r2SCAN+rVV10 predicts that hexagonal palladium silicide (10-10) grown on cubic calcium(111) has a minimum interfacial distance of 2.74 Å and a ΔΦ (Pd2Si relative to Ca) of 1.58 eV.

r2SCAN+U+rVV10 predicts that Cr3H9S2O15 [P1, No. 1] has an effective electron mass at 6° to the [1−11] direction of 5.3 m_0, an effective electron mass at 18° to the [1−1−1] direction of 9.5 m_0 and an effective electron mass at 20° to the [11−1] direction of 13 m_0.